First-principles data

Q: What does r2SCAN meta-GGA give for Nb$_{6}$MoPd in I4/mmm, tetragonal (under biaxial strain of -0.5% in the (110) plane)?
A: The ε$_{zz}$ (z normal to the (110) plane) is 0.554 %.

Q: What does HSE06 hybrid DFT give for In$_{2}$Al$_{2}$PAs$_{3}$ in P$\bar{4}$m2, tetragonal (under biaxial strain of +1% in the (110) plane)?
A: The ε$_{zz}$ (z normal to the (110) plane) is -1.012 %.